compound	symmetry	system	theory	remark	highest zone-center phonon frequency [cm⁻¹]
BaCo2As2O8	R-3, #148	-	r2SCAN+U	without LO-TO splitting	903
AlCaSi	Cmcm, #63	-	GGA-PBEsol	without LO-TO splitting	330
Cu3NaTe2	R-3m, #166	-	r2SCAN meta-GGA	without LO-TO splitting	176
BiSCl	P2_1/m, #11	-	HSE06+D3	without LO-TO splitting	287
BiTi2Hf2Sb	I4mm, #107	-	HSE06 hybrid DFT	without LO-TO splitting	301
Rh3Pu	Pm-3m, #221	+3.6% biaxial strain parallel to (111)	PET-OMat-S (machine-learned potential)	without LO-TO splitting	166
O2SnF5	C2, #5	-	r2SCAN+rVV10	without LO-TO splitting	1799
Sn4AuSb2	C2/m, #12	-	PET-OMAD-S (machine-learned potential)	without LO-TO splitting	176
LaBrClI	Pm, #6	shear strain of +2.25% between the [100] and [010] directions	SevenNet-l3i5 (machine-learned potential)	without LO-TO splitting	195
Ga4Ni8Ti2ScZr	I4/mmm, #139	-	PET-OMat-S (machine-learned potential)	without LO-TO splitting	267
Ta3Nb3As3Sb2P	C2	-2.25% biaxial strain in the (001) plane	r2SCAN meta-GGA	without LO-TO splitting	348
Ru2Nb2TaN5	P3m1, #156	-	GGA-PBEsol	without LO-TO splitting	610
In2CuAsSe2	I-4m2, #119	-3% biaxial strain parallel to (001)	MACE-MPA-0 (machine-learned potential)	without LO-TO splitting	223
Sc2Ba4NaB8O18Cl3	P4_2nm, #102	-	r2SCAN meta-GGA	without LO-TO splitting	1432
InGaPSb	Pmm2	+1.5% uniaxial strain along [100]	r2SCAN meta-GGA	without LO-TO splitting	314
Fe-langasite NbFe3Sr3Si2O14	-	-	r2SCAN+U	without LO-TO splitting	986